{"compound": "Sb in place of Ge or Si at the interface of PtSi(110) on Si0.5Ge0.5(111)", "system": "1.25×10¹⁴ per cm²", "method": "r2SCAN", "remark": "a lone dopant may differ; an idealized interface; this method failed its lab check", "relative energy (Si site in bulk-like Si0.5Ge0.5 vs. main interface site) [eV]": 1.09, "relative energy (Ge site in bulk-like Si0.5Ge0.5 vs. main interface site) [eV]": 1.07, "relative energy (Si-site substitution in the 6th Si0.5Ge0.5 atomic layer vs. main interfacial site) [eV]": 0.80, "energy of the impurity replacing Si in the third atomic layer of Si0.5Ge0.5 with respect to the main interface site [eV]": 0.40, "energy at the Ge site in the second atomic layer of Si0.5Ge0.5 relative to the main interface site [eV]": 0.16, "energy at the Si site in the second atomic layer of Si0.5Ge0.5 relative to the main interface site [eV]": 0.11}
{"compound": "interfacial nitrogen impurity on silicon lattice sites, NiSi(212) on Si(001)", "system": "1.69×10¹⁴ cm⁻²", "method": "r2SCAN", "remark": "another sort of site lies lower; the contact is strongly strained; an idealized interface; this method failed its lab check", "energy of an interstitial in Si away from the interface, relative to the main interface site [eV]": 1.29, "substitutional impurity energy in the bulk of the silicon, referenced to the principal interfacial site [eV]": 1.34, "relative energy (Si site in the 7th atomic layer of Si vs. main interface site) [eV]": 1.35, "solute energy relative to the main interface site (Si site, third atomic layer on the Si side) [eV]": 0.15, "E_rel (substitutional, Si atomic layer 2, main interface site = 0) [eV]": 0.00, "ΔE (interface interstitial minus main interface site) [eV]": -0.93}
{"compound": "O-on-N substitutional defect at the interface of AlN on (0001)-oriented GaN", "system": "2.85×10¹⁴ cm⁻²", "method": "r2SCAN", "relative energy (N site in bulk-like GaN vs. main interface site) [eV]": -0.14, "relative energy (N-site substitution in the 6th GaN atomic layer vs. main interfacial site) [eV]": -0.06, "energy on the N site in the fourth atomic layer of GaN relative to the main interface site [eV]": 0.00, "energy at the N site in the second atomic layer of GaN relative to the main interface site [eV]": 0.09, "total energy with the impurity replacing N in the first atomic layer of AlN minus that with it at the main interface site [eV]": 0.29, "relative energy (N site in bulk-like AlN vs. main interface site) [eV]": 0.46}
{"compound": "As_Si at the abrupt SiO2/Si(111) interface", "system": "1.95×10¹⁴ cm⁻²", "method": "r2SCAN", "remark": "energies inside the oxide are probably several eV too high; an idealized interface; this method failed its lab check", "relative energy (O site in bulk-like SiO2 vs. main interface site) [eV]": 1.46}